## Sr3Co2NbO9 (C2)
r2SCAN+U results
average atomic basin volume of strontium from Bader analysis: 15.7 Å^3
average atomic basin volume of cobalt from Bader analysis: 7.2 Å^3
average atomic basin volume of niobium from Bader analysis: 8.6 Å^3
average atomic basin volume of oxygen from Bader analysis: 12.4 Å^3

## La₄Sb₂AsP (P2/m)
r2SCAN+rVV10 results
spectral reflectance R(λ) at 450 nm: 38 %
spectral reflectance R(λ) at 550 nm: 31 %
spectral reflectance R(λ) at 633 nm: 33 %
spectral reflectance R(λ) at 650 nm: 33 %

## YPdGa (P-62m)
r²SCAN results
spectral reflectance R(λ) at 450 nm: 48 %
spectral reflectance R(λ) at 550 nm: 45 %
spectral reflectance R(λ) at 633 nm: 50 %
spectral reflectance R(λ) at 650 nm: 51 %

## Sr₃ZrTi₂O₉ (P-3m1)
SevenNet-l3i5 (machine-learned potential) results
atomic volume: 13.1 Å³ per atom

## Ru₇B₃ (P6₃mc)
r²SCAN results
a-axis resistivity at 300 K: 160 micro-ohm cm
resistivity parallel to c at 300 K: 110 micro-ohm cm

## AgGaGeO₄ (I-4)
r²SCAN results
G: 22.0 GPa
Young's modulus of elasticity: 60.3 GPa
transverse contraction ratio: 0.37
crystal density: 5.06 g/cc
hydrostatic bulk modulus: 74.8 GPa
universal anisotropy index (5G_V/G_R + K_V/K_R − 6): 0.50

## SrLa2Pt2 (P4/mbm)
r²SCAN results
interband imaginary permittivity ε″ at 0.5 eV: 73
interband imaginary permittivity ε″ at 0.75 eV: 45
interband imaginary permittivity ε″ at 1 eV: 34
interband imaginary permittivity ε″ at 1.25 eV: 29
interband imaginary permittivity ε″ at 1.5 eV: 21
interband imaginary permittivity ε″ at 2 eV: 11

## Sr₃ScP₃ (P2₁/c), Va_Sr defect, on the 4e position, fractional coordinates 0.31, 0.74, 0.79
r2SCAN+rVV10 with HSE06 band edges results
remark: further charges may be stable
unpaired-spin count for q = +3: 1
unpaired-spin count for q = +2: 0.00
unpaired-spin count for q = -1: 1
unpaired-spin count for q = -2: 0.00

## germanium with an a-Al₀.₉Ge₀.₁O₁.₅₅ overlayer
dielectric-dependent PBE0 results
remark: a learned potential made the glass; this method failed its lab check
theoretical energy gap of the insulator: 7.010 eV

## BiAlS₃ (Ama2)
HSE06 results
theoretical electronic band gap: 2.66 eV

## Ba₃CeSn₂O₉ (P-3m1)
r2SCAN shifted to the HSE06 gap results
refractive index perpendicular to the c axis at 589 nm: 2.04
refractive index n in the crystallographic c direction at λ = 589 nm: 2.05

## lutetium dititanate (C2/m), uniaxial ε_[001] = +3%, ε_⊥ = 0
r²SCAN results
lowest ω_opt(Γ) (< 0 if imaginary): 100.9 cm^-1

## Ba₂Ag₂AsSb (P-6m2), Si_As defect, on 1 of 4 sublattice sites
r²SCAN results
energy of substitution: 1.80 eV

## Na₂MgP₂O₇ (R32)
r²SCAN results
theoretical direct band gap: 5.10 eV

## Sc₂TeSe₂ (Immm)
PBEsol, with HSE06's band energies results
acoustic phonon contribution to electron resistivity (to the nearest 5%): 5 %
electron transport relaxation time τ_e: 19 fs
electron mobility μ_e along the most favorable axis, from full electron–phonon matrix elements: 86 cm2/V·s
abs(S) at n_e = 10¹⁸ cm⁻³ (same model): 470 uV/K
n-type density-of-states effective mass from HSE06 bands: 1.25 m₀
acoustic scattering fraction of the p-type resistivity ρ_ac/ρ (nearest 5%): 5 %

## GdRu4Sn6 (I-42m)
r²SCAN results
B_0: 130 GPa